We ran r2SCAN+U on triclinic Cu2Mn(PO4)2 (P1, No. 1) and found that its nearest-neighbour bond length d(P–O) is 1.52 Å, its nearest-neighbour bond length d(Cu–O) is 1.91 Å and its nearest-neighbour bond length d(Mn–O) is 2.08 Å.
We ran DFT (r2SCAN) on monoclinic Cs3Ba2NpO6 (C2/m, No. 12) and found that its nearest-neighbour bond length d(Np–O) is 2.15 Å, its nearest-neighbour bond length d(Ba–O) is 2.70 Å and its nearest-neighbour bond length d(Cs–O) is 2.99 Å.
We ran DFT (r2SCAN) on orthorhombic YSc3 (Imm2, No. 44) and found that its nearest-neighbour Sc–Sc distance is 3.32 Å and its nearest-neighbour bond length d(Y–Sc) is 3.34 Å.
When monoclinic Sr2CdCl6 (P2_1/c, No. 14) is calculated with r2SCAN+rVV10, the nearest-neighbour bond length d(Cd–Cl) is 2.56 Å and the nearest-neighbour bond length d(Sr–Cl) is 2.91 Å.
When monoclinic ScTaPt4 (C2/m, No. 12) is calculated with DFT (r2SCAN), the nearest-neighbour bond length d(Ta–Pt) is 2.77 Å and the nearest-neighbour bond length d(Sc–Pt) is 2.82 Å.
When monoclinic ZnSbF5 (C2/c, No. 15) is calculated with DFT (r2SCAN), the nearest-neighbour bond length d(Zn–F) is 1.96 Å and the nearest-neighbour bond length d(Sb–F) is 1.99 Å.
When In4Bi3 (R-3) is calculated with r2SCAN+rVV10, the nearest-neighbour bond length d(In–Bi) is 3.11 Å.
We ran DFT (r2SCAN) on orthorhombic Lu2O2(CO3) (Cmcm, No. 63) and found that its nearest-neighbour bond length d(C–O) is 1.26 Å and its nearest-neighbour bond length d(Lu–O) is 2.22 Å.
When monoclinic NaRhF4 (P2_1/c, No. 14) is calculated with DFT (r2SCAN), the nearest-neighbour bond length d(Rh–F) is 1.93 Å and the nearest-neighbour bond length d(Na–F) is 2.18 Å.
We ran r2SCAN+rVV10 on monoclinic C13H10NO2P (C2, No. 5) and found that its nearest-neighbour bond length d(H–N) is 1.03 Å, its nearest-neighbour bond length d(C–H) is 1.08 Å, its nearest-neighbour bond length d(C–O) is 1.22 Å, its nearest-neighbour C–C distance is 1.38 Å and its nearest-neighbour bond length d(P–O) is 1.49 Å.
When monoclinic Nb4Ni2In5 (P2/m, No. 10) is calculated with DFT (r2SCAN), the nearest-neighbour Ni–Ni distance is 2.48 Å, the nearest-neighbour bond length d(Nb–Ni) is 2.61 Å, the nearest-neighbour bond length d(Ni–In) is 2.70 Å and the nearest-neighbour In–In distance is 2.90 Å.
We ran DFT (r2SCAN) on TcO2F (Imma) and found that its nearest-neighbour bond length d(Tc–O) is 1.81 Å and its nearest-neighbour bond length d(Tc–F) is 2.06 Å.
We ran DFT (r2SCAN) on tetragonal La4Cu4O4SeS3 (P4mm, No. 99) and found that its nearest-neighbour bond length d(La–O) is 2.36 Å, its nearest-neighbour bond length d(Cu–S) is 2.40 Å and its nearest-neighbour bond length d(Cu–Se) is 2.54 Å.
When orthorhombic LiBaLuS3 (Cmcm, No. 63) is calculated with DFT (r2SCAN), the nearest-neighbour bond length d(Li–S) is 2.36 Å, the nearest-neighbour bond length d(Lu–S) is 2.67 Å and the nearest-neighbour bond length d(Ba–S) is 3.16 Å.
We ran DFT (r2SCAN) on tetragonal KTcF8 (P4/nmm, No. 129) and found that its nearest-neighbour bond length d(Tc–F) is 1.89 Å and its nearest-neighbour bond length d(K–F) is 2.86 Å.
When ScMg2HfPd4 (R-3m) is calculated with DFT (r2SCAN), the nearest-neighbour bond length d(Hf–Pd) is 2.76 Å, the nearest-neighbour bond length d(Mg–Pd) is 2.78 Å and the nearest-neighbour bond length d(Sc–Pd) is 2.82 Å.
We ran DFT (r2SCAN) on Si (P21/m) and found that its nearest-neighbour Si–Si distance is 2.28 Å.
We ran r2SCAN+rVV10 on orthorhombic BaCuSb2Te4 (Cmcm, No. 63) and found that its nearest-neighbour bond length d(Cu–Te) is 2.60 Å, its nearest-neighbour bond length d(Sb–Te) is 2.93 Å and its nearest-neighbour bond length d(Ba–Te) is 3.48 Å.
When Fe3Se8 (R-3) is calculated with DFT (r2SCAN), the nearest-neighbour Se–Se distance is 2.36 Å and the nearest-neighbour bond length d(Fe–Se) is 2.54 Å.
We ran r2SCAN+rVV10 on Rb3LiU2Te6 (C2/m) and found that its nearest-neighbour bond length d(U–Te) is 3.07 Å, its nearest-neighbour bond length d(Li–Te) is 3.14 Å and its nearest-neighbour bond length d(Rb–Te) is 3.59 Å.
We ran DFT (r2SCAN) on tetragonal TaPd6Zn (P4/mmm, No. 123) and found that its nearest-neighbour Pd–Pd distance is 2.74 Å, its nearest-neighbour bond length d(Ta–Pd) is 2.74 Å and its nearest-neighbour bond length d(Pd–Zn) is 2.77 Å.
We ran DFT (r2SCAN) on orthorhombic Ti6Ta2Nb (Ibam, No. 72) and found that its nearest-neighbour Ta–Ta distance is 2.74 Å, its nearest-neighbour Ti–Ti distance is 2.76 Å and its nearest-neighbour bond length d(Ti–Nb) is 2.80 Å.
When Ba2MgAu (P4/mmm) is calculated with DFT (r2SCAN), the nearest-neighbour bond length d(Ba–Au) is 3.45 Å and the nearest-neighbour bond length d(Ba–Mg) is 3.81 Å.
When monoclinic UTe2Cl2 (C2/m, No. 12) is calculated with r2SCAN+rVV10, the nearest-neighbour bond length d(U–Cl) is 2.71 Å and the nearest-neighbour Te–Te distance is 2.72 Å.
When orthorhombic Au2ZnIn2 (Pmmn, No. 59) is calculated with DFT (r2SCAN), the nearest-neighbour bond length d(Au–Zn) is 2.74 Å and the nearest-neighbour bond length d(Au–In) is 2.76 Å.
We ran r2SCAN+rVV10 on monoclinic RbZnSnCl5 (C2/c, No. 15) and found that its nearest-neighbour bond length d(Zn–Cl) is 2.26 Å, its nearest-neighbour bond length d(Sn–Cl) is 2.70 Å and its nearest-neighbour bond length d(Rb–Cl) is 3.15 Å.
We ran r2SCAN+rVV10 on tetragonal Fr2AgCl4 (P4/mmm, No. 123) and found that its nearest-neighbour bond length d(Ag–Cl) is 2.44 Å and its nearest-neighbour bond length d(Fr–Cl) is 3.58 Å.
We ran r2SCAN+rVV10 on monoclinic NO2F (P2_1/c, No. 14) and found that its nearest-neighbour bond length d(N–O) is 1.17 Å and its nearest-neighbour bond length d(N–F) is 1.50 Å.
When orthorhombic CaRhZn4 (Pmma, No. 51) is calculated with DFT (r2SCAN), the nearest-neighbour bond length d(Rh–Zn) is 2.42 Å and the nearest-neighbour bond length d(Ca–Rh) is 2.78 Å.
When rhombohedral Li4CePu3S8 (R-3m, No. 166) is calculated with DFT (r2SCAN), the nearest-neighbour bond length d(Li–S) is 2.76 Å, the nearest-neighbour bond length d(Pu–S) is 2.79 Å and the nearest-neighbour bond length d(Ce–S) is 2.83 Å.
We ran r2SCAN+U on YFeF6 (Fm-3m) and found that its nearest-neighbour bond length d(Fe–F) is 1.94 Å and its nearest-neighbour bond length d(Y–F) is 2.17 Å.
When hexagonal Ba3CrS5 (P6_3/mcm, No. 193) is calculated with DFT (r2SCAN), the nearest-neighbour bond length d(Cr–S) is 2.47 Å, the nearest-neighbour bond length d(Ba–S) is 3.05 Å and the nearest-neighbour S–S distance is 3.05 Å.